{"compound": "In4PN3", "space_group": "P-43m, #215", "method": "SCAN", "remark": "doubtful: it includes the strain energy of another functional's geometry", "excess enthalpy over a mechanical mixture of F-43m InP and F-43m InN [meV atom⁻¹]": 132.5}